With PET-OMAD-S (machine-learned potential), we obtain for ordered In0.8Al0.2P0.8Sb0.2 in Imm2 (+0.75% uniaxial deformation along [010]) a lowest optical phonon at the zone centre (negative if imaginary) of 40.78 cm⁻¹.